{"compound": "melt-quenched amorphous SiO₂", "system": "point defect Cᵢ, average over sites", "method": "HSE", "remark": "this method failed its lab check; a learned potential made the glass; HSE06 spreads holes too much in silica", "Hubbard correlation energy U_eff of the center with charge +1 [eV]": -0.24, "Hubbard correlation energy U_eff of the center with charge 0 [eV]": 3.41, "Hubbard correlation energy U_eff of the center with charge -1 [eV]": 1.10}
{"compound": "melt-quenched amorphous Al₂SiO₅", "system": "point defect Cr_Si, average over sites", "method": "HSE", "remark": "this method failed its lab check; a learned potential made the glass; HSE06 spreads holes too much in silica", "Hubbard correlation energy U_eff of the center with charge 0 [eV]": 1.72, "Hubbard correlation energy U_eff of the center with charge -1 [eV]": 2.07}
{"compound": "melt-quenched amorphous In₂O₃", "system": "holes trapped by the film itself, average over sites", "method": "HSE", "remark": "this method failed its lab check; a learned potential made the glass", "Hubbard correlation energy U_eff of the center with charge +1 [eV]": -1.03}
{"compound": "melt-quenched amorphous TiO₂", "system": "point defect v_Ti, average over sites", "method": "HSE", "remark": "this method failed its lab check; a learned potential made the glass", "Hubbard correlation energy U_eff of the center with charge -3 [eV]": -1.20}
{"compound": "melt-quenched amorphous HfO₂", "system": "point defect W_Hf, average over sites", "method": "HSE", "remark": "this method failed its lab check; a learned potential made the glass", "Hubbard correlation energy U_eff of the center with charge +1 [eV]": 0.68, "Hubbard correlation energy U_eff of the center with charge 0 [eV]": 0.86}
{"compound": "melt-quenched amorphous ZrO₂", "system": "point defect Mo_Zr, average over sites", "method": "HSE", "remark": "this method failed its lab check; a learned potential made the glass", "Hubbard correlation energy U_eff of the center with charge +1 [eV]": 0.64, "Hubbard correlation energy U_eff of the center with charge 0 [eV]": 0.67}
{"compound": "melt-quenched amorphous Zr₂Al₂O₇", "system": "point defect Cᵢ, average over sites", "method": "HSE", "remark": "this method failed its lab check; a learned potential made the glass", "Hubbard correlation energy U_eff of the center with charge +3 [eV]": -1.54, "Hubbard correlation energy U_eff of the center with charge +2 [eV]": 1.45, "Hubbard correlation energy U_eff of the center with charge +1 [eV]": -0.16, "Hubbard correlation energy U_eff of the center with charge 0 [eV]": 0.29, "Hubbard correlation energy U_eff of the center with charge -1 [eV]": -0.14, "Hubbard correlation energy U_eff of the center with charge -2 [eV]": 1.02}
{"compound": "melt-quenched amorphous ZrSiO₄", "system": "point defect P_Si, average over sites", "method": "HSE", "remark": "this method failed its lab check; a learned potential made the glass; only 1 of 6 sites gave a value", "Hubbard correlation energy U_eff of the center with charge 0 [eV]": -1.83}
{"compound": "melt-quenched amorphous InGaZnO₄", "system": "point defect Cᵢ, average over sites", "method": "HSE", "remark": "this method failed its lab check; a learned potential made the glass; only 1 of 6 sites gave a value", "Hubbard correlation energy U_eff of the center with charge +1 [eV]": -0.92, "Hubbard correlation energy U_eff of the center with charge 0 [eV]": 1.20, "Hubbard correlation energy U_eff of the center with charge -1 [eV]": -0.33, "Hubbard correlation energy U_eff of the center with charge -2 [eV]": 1.07}
{"compound": "melt-quenched amorphous Nb₂O₅", "system": "point defect Hᵢ, average over sites", "method": "HSE", "remark": "this method failed its lab check; a learned potential made the glass; only 2 of 6 sites gave a value", "Hubbard correlation energy U_eff of the center with charge 0 [eV]": 0.17}